First-principles data

Crystal, Space group, Theory, Remark, Highest zone-center phonon [cm⁻¹]
La3ScN, Pm-3m, DFT-PBEsol, without LO-TO splitting, 259
half-Heusler MgPtSb, F-43m, DFT-PBEsol, without LO-TO splitting, 240
Nb2MoCN2, P3m1, PET-MAD-S 1.6 (machine-learned potential), without LO-TO splitting, 676
CsAlC₂O₆, R3̄m, DFT-HSE06, without LO-TO splitting, 1502